Task: estimate the r2SCAN meta-GGA result for 3R-LiTiS2 (R-3m, No. 166).
Answer: distance to the convex hull 7 meV atom⁻¹, cohesive energy per atom 4.67 eV/atom, density of states at the Fermi level 0.24 per eV per atom, band value of the electronic specific heat coefficient 2.24 mJ/(mol K²) and mass per unit volume 3.04 g cm⁻³

Task: estimate the r2SCAN meta-GGA result for BaPtZnIn (R3m, No. 160).
Answer: distance to the convex hull 56 meV atom⁻¹, cohesive energy per atom 3.55 eV/atom, density of states at the Fermi level 0.38 per eV per atom, band value of the electronic specific heat coefficient 3.56 mJ/(mol K²), mass per unit volume 7.98 g cm⁻³ and formation energy with SOC -0.634 eV/atom

Q: What does r2SCAN meta-GGA give for Sc2Co3Si (P63/mmc)?
A: The distance to the convex hull is 15 meV atom⁻¹, the cohesive energy per atom is 5.00 eV/atom, the density of states at the Fermi level is 0.68 per eV per atom, the band value of the electronic specific heat coefficient is 9.66 mJ/(mol K²) and the mass per unit volume is 5.90 g cm⁻³.

Task: estimate the r2SCAN meta-GGA result for Y2IrPt3Al4 (P-4m2, No. 115).
Answer: distance to the convex hull 15 meV atom⁻¹, cohesive energy per atom 5.85 eV/atom, density of states at the Fermi level 0.63 per eV per atom, band value of the electronic specific heat coefficient 14.9 mJ/(mol K²), mass per unit volume 9.76 g cm⁻³ and formation energy with SOC -1.166 eV/atom

Q: What does r2SCAN meta-GGA give for SrIr2SnSb (P4/nmm, No. 129)?
A: The distance to the convex hull is 17 meV atom⁻¹, the cohesive energy per atom is 4.94 eV/atom, the density of states at the Fermi level is 0.57 per eV per atom, the band value of the electronic specific heat coefficient is 6.65 mJ/(mol K²), the mass per unit volume is 10.79 g cm⁻³ and the formation energy with SOC is -0.547 eV/atom.

Q: What does r2SCAN meta-GGA give for V2CrMn5B2 (P4/mbm, No. 127)?
A: The distance to the convex hull is 162 meV atom⁻¹, the cohesive energy per atom is 4.34 eV/atom, the density of states at the Fermi level is 0.51 per eV per atom, the band value of the electronic specific heat coefficient is 12.1 mJ/(mol K²) and the mass per unit volume is 6.79 g cm⁻³.

Q: What does r2SCAN meta-GGA give for MoNi5Zn4 (P4/mmm, No. 123)?
A: The distance to the convex hull is 11 meV atom⁻¹, the cohesive energy per atom is 3.68 eV/atom, the density of states at the Fermi level is 0.42 per eV per atom, the band value of the electronic specific heat coefficient is 10.0 mJ/(mol K²) and the mass per unit volume is 9.14 g cm⁻³.

Task: estimate the r2SCAN meta-GGA result for SrSi23 (Pm-3n, No. 223).
Answer: distance to the convex hull 108 meV atom⁻¹, cohesive energy per atom 4.49 eV/atom, density of states at the Fermi level 0.25 per eV per atom, band value of the electronic specific heat coefficient 14.2 mJ/(mol K²) and mass per unit volume 2.29 g cm⁻³

Q: What does r2SCAN meta-GGA give for AgZnGa3 (Cmcm)?
A: The distance to the convex hull is 96 meV atom⁻¹, the cohesive energy per atom is 2.50 eV/atom, the density of states at the Fermi level is 0.25 per eV per atom, the band value of the electronic specific heat coefficient is 2.90 mJ/(mol K²) and the mass per unit volume is 7.18 g cm⁻³.

Task: estimate the r2SCAN meta-GGA result for Pr3Ni13B2 (P6/mmm, No. 191).
Answer: distance to the convex hull 3 meV atom⁻¹, density of states at the Fermi level 0.52 per eV per atom, band value of the electronic specific heat coefficient 22.1 mJ/(mol K²), mass per unit volume 8.48 g cm⁻³ and total magnetic moment without the 4f contribution 0.00 μB per formula unit

Task: estimate the r2SCAN meta-GGA result for RbCm2F8 (C2/m).
Answer: distance to the convex hull 0.0 meV atom⁻¹, cohesive energy per atom 5.14 eV/atom, density of states at the Fermi level 0.62 per eV per atom, band value of the electronic specific heat coefficient 1.76 ×10⁻⁴ k_B/K per atom, mass per unit volume 7.17 g cm⁻³ and total moment μ_tot 13 μB per formula unit

Task: estimate the r2SCAN meta-GGA result for Ca3Mg2Ag3 (P63/mcm, No. 193).
Answer: distance to the convex hull 27 meV atom⁻¹, cohesive energy per atom 2.54 eV/atom, density of states at the Fermi level 0.57 per eV per atom, band value of the electronic specific heat coefficient 10.64 mJ/(mol K²) and mass per unit volume 4.08 g cm⁻³

Task: estimate the r2SCAN meta-GGA result for Li4MgCdSn2 (P-4m2, No. 115).
Answer: distance to the convex hull 2 meV atom⁻¹, cohesive energy per atom 2.33 eV/atom, density of states at the Fermi level 0.018 per eV per atom, band value of the electronic specific heat coefficient 0.32 mJ/(mol K²), mass per unit volume 4.30 g cm⁻³ and formation energy with SOC -0.380 eV/atom

Task: estimate the r2SCAN meta-GGA result for Ti6TaIr5 (Cmmm, No. 65).
Answer: distance to the convex hull 26 meV atom⁻¹, cohesive energy per atom 6.80 eV/atom, density of states at the Fermi level 0.47 per eV per atom, band value of the electronic specific heat coefficient 13.4 mJ/(mol K²), mass per unit volume 13.09 g cm⁻³ and formation energy with SOC -0.823 eV/atom

Task: estimate the r2SCAN meta-GGA result for GdTc4Ge2 (Cmmm, No. 65).
Answer: distance to the convex hull 0.0 meV atom⁻¹, cohesive energy per atom 5.69 eV/atom, density of states at the Fermi level 0.66 per eV per atom, band value of the electronic specific heat coefficient 10.85 mJ/(mol K²) and mass per unit volume 9.59 g cm⁻³

Task: estimate the r2SCAN meta-GGA result for Sc6CuIn3 (P21/m).
Answer: distance to the convex hull 81 meV atom⁻¹, cohesive energy per atom 3.91 eV/atom, density of states at the Fermi level 0.63 per eV per atom, band value of the electronic specific heat coefficient 14.9 mJ/(mol K²) and mass per unit volume 5.17 g cm⁻³

Task: estimate the r2SCAN meta-GGA result for CaNi2Ga3 (P6/mmm).
Answer: distance to the convex hull 60 meV atom⁻¹, cohesive energy per atom 3.77 eV/atom, density of states at the Fermi level 0.59 per eV per atom, band value of the electronic specific heat coefficient 8.34 mJ/(mol K²) and mass per unit volume 6.43 g cm⁻³

Task: estimate the r2SCAN meta-GGA result for YTiP (Pnma, No. 62).
Answer: distance to the convex hull 66 meV atom⁻¹, cohesive energy per atom 5.25 eV/atom, density of states at the Fermi level 0.13 per eV per atom, band value of the electronic specific heat coefficient 0.93 mJ/(mol K²) and mass per unit volume 4.88 g cm⁻³

Q: What does r2SCAN meta-GGA give for Zr4PdAu (P4/mmm, No. 123)?
A: The distance to the convex hull is 4 meV atom⁻¹, the cohesive energy per atom is 5.52 eV/atom, the density of states at the Fermi level is 0.55 per eV per atom, the band value of the electronic specific heat coefficient is 7.80 mJ/(mol K²), the mass per unit volume is 8.98 g cm⁻³ and the formation energy with SOC is -0.481 eV/atom.

Task: estimate the r2SCAN meta-GGA result for CaLa8Ru4 (C2/m).
Answer: distance to the convex hull 67 meV atom⁻¹, cohesive energy per atom 4.74 eV/atom, density of states at the Fermi level 0.74 per eV per atom, band value of the electronic specific heat coefficient 22.6 mJ/(mol K²) and mass per unit volume 6.14 g cm⁻³

Q: What does r2SCAN meta-GGA give for ZrCoNiSi2 (I-4m2, No. 119)?
A: The distance to the convex hull is 0.0 meV atom⁻¹, the cohesive energy per atom is 5.68 eV/atom, the density of states at the Fermi level is 0.36 per eV per atom, the band value of the electronic specific heat coefficient is 4.30 mJ/(mol K²) and the mass per unit volume is 6.49 g cm⁻³.

Q: What does r2SCAN meta-GGA give for Rh2Pd (P-3m1, No. 164)?
A: The distance to the convex hull is 61 meV atom⁻¹, the cohesive energy per atom is 4.93 eV/atom, the density of states at the Fermi level is 1.63 per eV per atom, the band value of the electronic specific heat coefficient is 11.52 mJ/(mol K²) and the mass per unit volume is 12.25 g cm⁻³.

Q: What does r²SCAN+rVV10 give for Ge2IrTe2Se2 (C2/m, No. 12)?
A: The distance to the convex hull is 99 meV atom⁻¹, the cohesive energy per atom is 3.97 eV/atom, the density of states at the Fermi level is 0.34 per eV per atom, the band value of the electronic specific heat coefficient is 5.60 mJ/(mol K²), the mass per unit volume is 7.36 g cm⁻³ and the formation energy with SOC is -0.235 eV/atom.

Q: What does r2SCAN meta-GGA give for Y4NiAl (P21/m, No. 11)?
A: The distance to the convex hull is 80 meV atom⁻¹, the cohesive energy per atom is 4.36 eV/atom, the density of states at the Fermi level is 0.80 per eV per atom, the band value of the electronic specific heat coefficient is 11.34 mJ/(mol K²) and the mass per unit volume is 4.78 g cm⁻³.

Task: estimate the r2SCAN meta-GGA result for SrCoN3 (Cmcm, No. 63).
Answer: distance to the convex hull 25 meV atom⁻¹, cohesive energy per atom 4.55 eV/atom, density of states at the Fermi level 0.17 per eV per atom, band value of the electronic specific heat coefficient 2.00 mJ/(mol K²) and mass per unit volume 4.65 g cm⁻³

Task: estimate the r2SCAN meta-GGA result for Ba5Pd2 (C2/c, No. 15).
Answer: distance to the convex hull 30 meV atom⁻¹, cohesive energy per atom 2.99 eV/atom, density of states at the Fermi level 0.64 per eV per atom, band value of the electronic specific heat coefficient 10.64 mJ/(mol K²) and mass per unit volume 4.97 g cm⁻³

Task: estimate the r2SCAN meta-GGA result for Ag2AuSnS4 (I-42m, No. 121).
Answer: distance to the convex hull 102 meV atom⁻¹, cohesive energy per atom 3.20 eV/atom, density of states at the Fermi level 0.71 per eV per atom, band value of the electronic specific heat coefficient 13.28 mJ/(mol K²), mass per unit volume 5.79 g cm⁻³ and formation energy with SOC -0.171 eV/atom

Task: estimate the r2SCAN meta-GGA result for Mo4Fe25 (I-43m, No. 217).
Answer: distance to the convex hull 137 meV atom⁻¹, cohesive energy per atom 4.66 eV/atom, density of states at the Fermi level 0.97 per eV per atom, band value of the electronic specific heat coefficient 66.4 mJ/(mol K²) and mass per unit volume 8.25 g cm⁻³

Task: estimate the r²SCAN+rVV10 result for HfI3 (P63/mcm, No. 193).
Answer: distance to the convex hull 0.0 meV atom⁻¹, cohesive energy per atom 3.76 eV/atom, density of states at the Fermi level 0.33 per eV per atom, band value of the electronic specific heat coefficient 3.16 mJ/(mol K²), mass per unit volume 6.26 g cm⁻³ and formation energy with SOC -0.983 eV/atom

Task: estimate the r²SCAN+rVV10 result for Y3Se2S2 (C2/m, No. 12).
Answer: distance to the convex hull 14 meV atom⁻¹, cohesive energy per atom 5.80 eV/atom, density of states at the Fermi level 0.29 per eV per atom, band value of the electronic specific heat coefficient 4.76 mJ/(mol K²) and mass per unit volume 4.50 g cm⁻³

Q: What does r2SCAN meta-GGA give for Sr3Ca2Mg4 (P-3m1, No. 164)?
A: The distance to the convex hull is 72 meV atom⁻¹, the cohesive energy per atom is 1.84 eV/atom, the density of states at the Fermi level is 0.91 per eV per atom, the band value of the electronic specific heat coefficient is 19.44 mJ/(mol K²) and the mass per unit volume is 2.23 g cm⁻³.

Task: estimate the r2SCAN meta-GGA result for MgRhPt2B (P4/mmm, No. 123).
Answer: distance to the convex hull 74 meV atom⁻¹, cohesive energy per atom 5.51 eV/atom, density of states at the Fermi level 0.06 per eV per atom, band value of the electronic specific heat coefficient 0.75 mJ/(mol K²), mass per unit volume 12.43 g cm⁻³ and formation energy with SOC -0.539 eV/atom